Simulation summary

Crystal; Symmetry; Method; Real part of the relative permittivity at 633 nm; Dielectric loss factor ε″ at 633 nm wavelength
TiV2W; F-43m; r²SCAN; 1.6; 23
AuSn₄As₂; P1̄; r2SCAN+rVV10; -11; 26
Sc₂IrGa; P4/mmm; r²SCAN; -0.30; 20